Task: estimate the r²SCAN result for MnFe₃ (space group Fm3̄m, no. 225).
Answer: magnetic moment on the manganese atom 3.46 μB

Q: What does HSE06 + SOC give for valence-band holes in BaCaTaN₃ (space group Cmcm, no. 63)?
A: The thermopower at 300 K for a doping level of 1e+18 cm⁻³ is 634 μV/K, the thermopower at 300 K for a doping level of 1e+19 cm⁻³ is 437 μV/K, the thermopower at 300 K for a doping level of 1e+20 cm⁻³ is 252 μV/K and the thermopower at 300 K for a doping level of 1e+21 cm⁻³ is 105 μV/K.